Calculated properties

monoclinic CrSc₂Cs₃Te₆ in No. 12; r2SCAN+rVV10 shifted to the HSE06 gap; computed absorption onset energy minus bandgap 0.21 eV; E_onset (direct absorption, α = 10/μm) 2.18 eV; α at 589 nm (direct transitions only) 7.8 per μm; ideal solar cell efficiency η (thickness L = 0.5 μm, direct absorption) 26.9 %
triclinic C₁₄H₁₀N₄O₆S in No. 2; r2SCAN+rVV10 shifted to the HSE06 gap; computed absorption onset energy minus bandgap 0.05 eV; E_onset (direct absorption, α = 10/μm) 2.67 eV; α at 589 nm (direct transitions only) 0.00 per μm; ideal solar cell efficiency η (thickness L = 0.5 μm, direct absorption) 13.0 %
ReH2Cl6 in C2/c; r2SCAN+rVV10 shifted to the HSE06 gap; computed absorption onset energy minus bandgap 0.03 eV; E_onset (direct absorption, α = 10/μm) 3.09 eV; α at 589 nm (direct transitions only) 0.00 per μm; ideal solar cell efficiency η (thickness L = 0.5 μm, direct absorption) 7.1 %
Cu3InTiS4 in P21/m; r2SCAN shifted to the HSE06 gap; computed absorption onset energy minus bandgap 0.40 eV; E_onset (direct absorption, α = 10/μm) 2.81 eV; α at 589 nm (direct transitions only) 0.00 per μm; ideal solar cell efficiency η (thickness L = 0.5 μm, direct absorption) 8.7 %
trigonal Pb₂TeBr₂ in No. 164; r2SCAN+rVV10 shifted to the HSE06 gap; computed absorption onset energy minus bandgap 0.35 eV; E_onset (direct absorption, α = 10/μm) 2.84 eV; α at 589 nm (direct transitions only) 0.00 per μm; ideal solar cell efficiency η (thickness L = 0.5 μm, direct absorption) 11.4 %
orthorhombic USCl₃ in No. 74; r2SCAN+rVV10 shifted to the HSE06 gap; computed absorption onset energy minus bandgap 0.29 eV; E_onset (direct absorption, α = 10/μm) 2.91 eV; α at 589 nm (direct transitions only) 0.00 per μm; ideal solar cell efficiency η (thickness L = 0.5 μm, direct absorption) 13.7 %
YAg2F6 in C2/m; r2SCAN shifted to the HSE06 gap; computed absorption onset energy minus bandgap 0.02 eV; E_onset (direct absorption, α = 10/μm) 0.92 eV; ideal solar cell efficiency η (thickness L = 0.5 μm, direct absorption) 22.5 %
monoclinic GeH₂At₂ in No. 12; r2SCAN shifted to the HSE06 gap+SOC; computed absorption onset energy minus bandgap 0.29 eV; E_onset (direct absorption, α = 10/μm) 2.04 eV; α at 589 nm (direct transitions only) 16 per μm; ideal solar cell efficiency η (thickness L = 0.5 μm, direct absorption) 20.5 %
orthorhombic SnPbO₄ in No. 65; r2SCAN shifted to the HSE06 gap; computed absorption onset energy minus bandgap 0.75 eV; E_onset (direct absorption, α = 10/μm) 3.13 eV; α at 589 nm (direct transitions only) 3.7 per μm; ideal solar cell efficiency η (thickness L = 0.5 μm, direct absorption) 13.4 %
orthorhombic TiBr₂Cl in No. 38; r2SCAN+U+rVV10 shifted to the HSE06 gap; computed absorption onset energy minus bandgap 0.08 eV; E_onset (direct absorption, α = 10/μm) 3.74 eV; α at 589 nm (direct transitions only) 0.00 per μm; ideal solar cell efficiency η (thickness L = 0.5 μm, direct absorption) 6.7 %
tetragonal ordered CuI₀.₅Br₀.₅ in No. 122; r2SCAN+rVV10 shifted to the HSE06 gap; computed absorption onset energy minus bandgap 0.02 eV; E_onset (direct absorption, α = 10/μm) 4.06 eV; α at 589 nm (direct transitions only) 0.00 per μm; ideal solar cell efficiency η (thickness L = 0.5 μm, direct absorption) 12.4 %